Calculated properties

crystal, symmetry, case, theory, result
CrMnAs2, "P-3m1, trigonal", -, r²SCAN, calculated band gap 0.00 eV
VFeCoNi, "Pmmm, orthorhombic", -, r²SCAN, magnetisation 0.48 T; spin polarisation at Fermi level -89 %
YNi4Cu, "P-6m2, hexagonal", -, r²SCAN, energy of formation -0.27 eV/atom
CaRu2BPb2, "P4/mmm, tetragonal", cell parameters taken from CaRu2BGe2, PBEsol, density of states within about 0.2 eV of the Fermi level 0.394 states/eV per atom